Simulation summary

At the r2SCAN level, CsCuScS3 (space group Cmcm) shows a plasma frequency of 1.65 eV, a rms Fermi velocity of 2.27 ×10⁵ m/s, a resistivity times mean free path of 45.4 ×10⁻¹⁶ Ω m², a lowest plasma frequency of 0.12 eV, a highest plasma frequency of 2.30 eV and a resistivity times mean free path along best axis of 22.5 ×10⁻¹⁶ Ω m².
According to r2SCAN, tetragonal Co2Ge (space group P4/nmm) has a plasma frequency of 4.47 eV, a rms Fermi velocity of 3.66 ×10⁵ m/s, a resistivity times mean free path of 11.5 ×10⁻¹⁶ Ω m², a lowest plasma frequency of 3.83 eV, a highest plasma frequency of 4.75 eV and a resistivity times mean free path along best axis of 10.0 ×10⁻¹⁶ Ω m².
At the r2SCAN level, trigonal AlGa2Pt2 (space group P-3m1) shows a plasma frequency of 5.59 eV, a rms Fermi velocity of 10.5 ×10⁵ m/s, a resistivity times mean free path of 16.6 ×10⁻¹⁶ Ω m², a lowest plasma frequency of 4.72 eV, a highest plasma frequency of 5.98 eV and a resistivity times mean free path along best axis of 14.5 ×10⁻¹⁶ Ω m².
According to r2SCAN, hexagonal Sn2GaPd6 (space group P-62m) has a plasma frequency of 5.63 eV, a rms Fermi velocity of 7.89 ×10⁵ m/s, a resistivity times mean free path of 12.6 ×10⁻¹⁶ Ω m², a lowest plasma frequency of 5.57 eV, a highest plasma frequency of 5.76 eV and a resistivity times mean free path along best axis of 11.3 ×10⁻¹⁶ Ω m².
At the r2SCAN level, BaCa19 (space group P4/mmm) shows a plasma frequency of 2.76 eV, a rms Fermi velocity of 3.11 ×10⁵ m/s, a resistivity times mean free path of 22.0 ×10⁻¹⁶ Ω m², a lowest plasma frequency of 2.22 eV, a highest plasma frequency of 3.00 eV and a resistivity times mean free path along best axis of 19.2 ×10⁻¹⁶ Ω m².
According to r2SCAN, tetragonal Rh2RuV (space group P4/mmm) has a plasma frequency of 6.27 eV, a rms Fermi velocity of 4.95 ×10⁵ m/s, a resistivity times mean free path of 6.84 ×10⁻¹⁶ Ω m², a lowest plasma frequency of 5.94 eV, a highest plasma frequency of 6.87 eV and a resistivity times mean free path along best axis of 6.21 ×10⁻¹⁶ Ω m².
At the r2SCAN level, Sc3ZrSb2 (space group P-4m2) shows a plasma frequency of 2.39 eV, a rms Fermi velocity of 2.76 ×10⁵ m/s, a resistivity times mean free path of 24.5 ×10⁻¹⁶ Ω m², a lowest plasma frequency of 1.62 eV, a highest plasma frequency of 2.69 eV and a resistivity times mean free path along best axis of 19.5 ×10⁻¹⁶ Ω m².
At the r2SCAN level, cubic ZnTi3N (space group Pm-3m) shows a plasma frequency of 3.12 eV, a rms Fermi velocity of 2.90 ×10⁵ m/s and a resistivity times mean free path of 14.9 ×10⁻¹⁶ Ω m².
At the r2SCAN level, hexagonal Sn4Pd6Sr (space group P-6m2) shows a plasma frequency of 3.62 eV, a rms Fermi velocity of 5.24 ×10⁵ m/s, a resistivity times mean free path of 21.0 ×10⁻¹⁶ Ω m², a lowest plasma frequency of 3.15 eV, a highest plasma frequency of 4.43 eV and a resistivity times mean free path along best axis of 15.2 ×10⁻¹⁶ Ω m².
At the r2SCAN level, orthorhombic FeZr3Ge2 (space group Pnma) shows a plasma frequency of 1.63 eV, a rms Fermi velocity of 2.07 ×10⁵ m/s, a resistivity times mean free path of 40.3 ×10⁻¹⁶ Ω m², a lowest plasma frequency of 1.52 eV, a highest plasma frequency of 1.73 eV and a resistivity times mean free path along best axis of 35.8 ×10⁻¹⁶ Ω m².
According to r2SCAN, rhombohedral AlZn2Au4Sr (space group R-3m) has a plasma frequency of 5.86 eV, a rms Fermi velocity of 8.51 ×10⁵ m/s, a resistivity times mean free path of 13.3 ×10⁻¹⁶ Ω m², a lowest plasma frequency of 3.51 eV, a highest plasma frequency of 6.74 eV and a resistivity times mean free path along best axis of 10.7 ×10⁻¹⁶ Ω m².
According to r2SCAN, rhombohedral Nb3N2 (space group R-3c) has a plasma frequency of 3.83 eV, a rms Fermi velocity of 3.65 ×10⁵ m/s, a resistivity times mean free path of 12.9 ×10⁻¹⁶ Ω m², a lowest plasma frequency of 3.70 eV, a highest plasma frequency of 4.08 eV and a resistivity times mean free path along best axis of 11.4 ×10⁻¹⁶ Ω m².